Calculations on electrons in MgBeSi2As4 (I-4) with r2SCAN+SOC yield a Seebeck coefficient at 300 K (doping 1e+18 per cm³) of -398 μV/K, a Seebeck coefficient at 300 K (doping 1e+19 per cm³) of -215 μV/K, a Seebeck coefficient at 300 K (doping 1e+20 per cm³) of -115 μV/K and a Seebeck coefficient at 300 K (doping 1e+21 per cm³) of -44 μV/K.
Calculations on electrons in the conduction band of Ge8Te7Se (R3m) with r2SCAN+SOC (remark: The undoped crystal's own electrons and holes change the coefficient by 10 μV/K or more up to 10¹⁹ per cm³ at 600 K and up to 10¹⁹ at 900 K, and the second set's often at heavier doping and lower temperature too. Those values, of which some even have their sign reversed, hang on the gap, and on giving electrons and holes the same relaxation time. r2SCAN usually makes a gap too narrow. HSE06 gives these bands a gap of 0.52 eV) yield a Seebeck coefficient at 600 K (doping 1e+18 per cm³) of -99 μV/K, a Seebeck coefficient at 600 K (doping 1e+19 per cm³) of -270 μV/K, a Seebeck coefficient at 600 K (doping 1e+20 per cm³) of -168 μV/K and a Seebeck coefficient at 600 K (doping 1e+21 per cm³) of -113 μV/K.
Calculations on Mg3Hf3Cu3Zn2In (Imm2) with HSE yield a formation energy of -0.1 eV/atom.
Calculations on Sc4Ag (C2/m) with r²SCAN yield a mean Bader charge (Sc) of 0.53 e and a mean Bader charge (Ag) of -2.14 e.
With PET-OMat-S (machine-learned potential), we obtain for AlSH (P-6m2) a volume of 11 Å³/atom.
Calculations on Pd2AlSn3 (Pn-3m) with SCAN+rVV10 (remark: doubtful: it includes the strain energy of another functional's geometry) yield an energy of mixing from PdAl2 and PdSn2 in the Fm-3m structure of 26.51 meV/atom.
Calculations on Ta2W3C2N3 (Amm2) (ε_biax = -4.5% in the (010) plane) with GGA-PBEsol (remark: doubtful: the k-mesh, or the interpolation on it, may be too coarse) yield a density of states within about 0.2 eV of the Fermi level of 0.184 states/eV per atom.
With MACE-MPA-0 (machine-learned potential), we obtain for YIrNiP2 (I-4m2) an elastic constant C44 of 45.82 GPa, a Poisson's ratio (Hill average) of 0.359, a longitudinal speed of sound in a polycrystal of 4.693 km/s, a transverse speed of sound in a polycrystal of 2.198 km/s and an elastic Debye temperature of 297.8 K.
With r2SCAN+rVV10, we obtain for C2/m CuAl(11-2)/I41md NbAs(001) a shortest distance across of 2.46 Å.
With r²SCAN, we obtain for Ba3Ge2Si (Pnma) an electrons per atom (filled shells, Ba 5p) of 6.0, a band centre from the Fermi level (filled shells, Ba 5p) of -13.88 eV, an electrons per atom (filled shells, Ge 4s) of 1.6, a band centre from the Fermi level (filled shells, Ge 4s) of -7.71 eV, an electrons per atom (filled shells, Ge 4p) of 3.7 and a band centre from the Fermi level (filled shells, Ge 4p) of -1.55 eV.
Calculations on TiNb5 (C2/m) with r²SCAN yield an absorption of a small sphere in water (400 to 700 nm) of 14 μm²/μm³ and an absorption of a small sphere in water (700 to 1350 nm) of 3.5 μm²/μm³.
With HSE, we obtain for the point defect C_N in Ba3P6O6N8 (P-3) (crystallographic site 2d, x/a = 1/3, y/b = 2/3, z/c = 0.57) (remark: further charges may be stable) a transition level above valence band (0/-1) of 1.26 eV and a transition level below conduction band (0/-1) of 4.77 eV.
Calculations on SnF3 (P42/mcm) with r²SCAN yield an electron mass (in the ab plane) of 0.52 m_e and an electron mass (along c) of 0.67 m_e.
With r²SCAN, we obtain for Cr3Si-type Mo3Os a shear modulus of 128 GPa, a Young's modulus of 337 GPa, a Poisson ratio of 0.32, a density of 12.9 g/cm³, a hydrostatic bulk modulus of 306 GPa and a universal anisotropy index of 0.32. When it is measured, the density is 13.1 g/cm³ (approximate).
Calculations on C16H10CdCl2N10S2 (P-1) with r2SCAN+rVV10 yield a nearest neighbours (C–H) of 1.08 Å, a nearest neighbours (C–N) of 1.18 Å, a nearest neighbours (C–S) of 1.63 Å, a nearest neighbours (C–Cl) of 1.74 Å and a nearest neighbours (Cd–N) of 2.30 Å.
Calculations on LiInSe2 (R-3m) with HSE yield a volume of 22 Å³/atom.
Calculations on AgRuF6 (R-3) with r²SCAN yield a shear modulus of 7.3 GPa, a Young's modulus of 19.0 GPa, a Poisson ratio of 0.31, a density of 4.57 g/cm³, a hydrostatic bulk modulus of 16.3 GPa and a universal anisotropy index of 7.4.
With r²SCAN, we obtain for Y2Au2Sn (P42/mnm) a mean Bader basin volume (Y) of 15.5 Å³, a mean Bader basin volume (Au) of 27.8 Å³ and a mean Bader basin volume (Sn) of 30.2 Å³.
Calculations on Mo5Ge3 (I4/mcm) with r²SCAN yield a states at the Fermi level per eV per atom of its element (Mo 4d) of 0.78, a states at the Fermi level per eV per atom of its element (Ge 4s) of 0.006 and a states at the Fermi level per eV per atom of its element (Ge 4p) of 0.062.
With r²SCAN, we obtain for MgAs2O4 (P42/mbc) (at 600 K) a cubic forces at classical thermal displacements percent of harmonic of 22, a four phonon percent of heat carrying phonons scattering of 18 and a tunnelling percent of conductivity of 17.
Calculations on the (0001) surface of NiPt3 (R-3m) (slab: large) with RPBE yield an adsorption energy of H by RPBE of -0.02 eV, an adsorption energy of O by RPBE of 2.23 eV and an adsorption energy of H less that of O by RPBE of -2.25 eV.
Calculations on Ti6O (P-31c) (at 600 K) with r²SCAN yield a median free path (heat carriers) of 11 nm, a median speed (heat carriers) of 3.4 km/s and a median lifetime (heat carriers) of 3.4 ps.
Calculations on KLiN2H4S2O6 (P21) with r²SCAN yield a mean phonon frequency (K) of 118 cm-1, a mean phonon frequency (Li) of 414 cm-1, a mean phonon frequency (N) of 613 cm-1, a mean phonon frequency (H) of 1718 cm-1, a mean phonon frequency (S) of 664 cm-1 and a mean phonon frequency (O) of 494 cm-1.
Calculations on CsRbNa2Cl4 (P2/m) with r2SCAN+rVV10 yield a nearest neighbours (Na–Cl) of 2.84 Å, a nearest neighbours (Rb–Cl) of 3.26 Å and a nearest neighbours (Cs–Cl) of 3.32 Å.